First-principles data

formula	symmetry	case	theory	remark	largest ratio of power factor to scattering time at 300 K [×10¹⁰ W/(m K² s)]	largest ratio of power factor to scattering time at 600 K [×10¹⁰ W/(m K² s)]	largest ratio of power factor to scattering time at 900 K [×10¹⁰ W/(m K² s)]
Ag3ScP2O8	C2/m, #12	mobile holes (h⁺)	r2SCAN+SOC	The holes are so heavy that they may hop rather than move in bands, which the calculation assumes	12	11	8.4